Calculated properties

Formula; Symmetry; System; Functional; Remark; Result
natrochalcite-type NaCo₂Mo₂O₁₀H₃; -; -; r2SCAN+U; -; bulk modulus 64 GPa
ordered Hf₀.₅Ti₀.₅Ge₂; Amm2; -1.2% biaxial strain in the (001) plane; PET-OMat-S (machine-learned potential); -; "energy relative to the unstrained cell 3.082 meV/atom; mean in-plane stress, positive in tension -2.428 GPa"
CrNiF₆; R3̄; oxygen-for-fluorine substitution, 1 in 24; PBEsol; -; "net spin moment of the cell 1 μB; largest spin moment on one atom 1.761 μB"
PdRhO₂; R3̄m; -; r2SCAN; -; "interband ε2 (0.5 eV) 0.01; interband ε2 (0.75 eV) 1.2; interband ε2 (1 eV) 5.3; interband ε2 (1.25 eV) 11; interband ε2 (1.5 eV) 17; interband ε2 (2 eV) 10"
ZrVW₂; P4/mmm; on the lattice of NbVW2; PBEsol; -; resistivity at 300 K 15.3 μΩ cm
Hf3Ni2Si4; C2/m; -; r2SCAN; -; mean interband ε2 from 800 to 2500 nm 35
VPd; Pmma; -; vdW-DF; -; volume 14.8 Å³ per atom
Ti₄FeGe₃; I4/mcm; -; r2SCAN; -; calculated band gap 0.00 eV
Ca₄FeO₅; C2/m; -; r2SCAN+U; -; bulk modulus 123 GPa
LaMg2Cu2Sn2; R-3m; -; r2SCAN; -; states at the Fermi level 0.24 per eV per atom
ScCl; R-3m; -; r2SCAN; -; energy of formation -1.68 eV per atom
P-4m2 CdZnTe2(112) [zincblende (110)] on I-42d AgGaTe2(110), fit 2; -; -; r2SCAN+rVV10 with dielectric-dependent hybrid r2SCAN band edges; not checked against measurements; "valence offset (film less substrate) -0.30 eV; conduction offset (film less substrate) 0.35 eV"
Mg₃VO₄; Pm3̄m; -; r2SCAN+SOC; -; orbital moments (spins along a, V) -0.022 μB
ZnBeSe₂; Pmn2₁; electron carriers; r2SCAN+SOC; -; "highest power factor over relaxation time (300 K) 24 ×10¹⁰ W/(m K² s); highest power factor over relaxation time (600 K) 65 ×10¹⁰ W/(m K² s); highest power factor over relaxation time (900 K) 110 ×10¹⁰ W/(m K² s)"
Y₄IrAg₃; P4/mmm; -; r2SCAN; -; "reflectance (450 nm) 36 %; reflectance (550 nm) 39 %; reflectance (633 nm) 51 %; reflectance (650 nm) 52 %"
PtBr₃I; C2/m; -; rVV10; doubtful: the gap is so narrow that the bands may be inverted; mean electron mass 0.49 electron masses